| formula | symmetry | method | result |
|---|---|---|---|
| SiGe | P-6m2 | PBEsol | conventional cell volume (8 atoms) 170.5 Å³ |
| PrB6 | Pm-3m | PBE | volume of the unit cell 71.26 Å³; number of atoms in the cell 7 |
| α-TeO2 | - | TM | unit cell volume (Z = 4) 172.1 Å³ |
| Ni5Al6 | Immm | r2SCAN | conventional cell volume (22 atoms) 275.2 Å³ |
| TaNbN2 | Ama2 | MACE-MPA-0 (machine-learned potential) | volume of the conventional unit cell 349.1 Å³; number of formula units Z 8; volume per atom 10.91 Å³ |
| Nb4In2CN | P-3m1 | r2SCAN | volume of the unit cell 125.6 Å³; number of atoms in the cell 8 |
| ordered Zr0.5Ti2.5O4 | Cmmm | r2SCAN | unit cell volume (28 atoms) 290.8 Å³ |
| BaAg2F8 | I422 | r2SCAN | unit cell volume (22 atoms) 388.1 Å³ |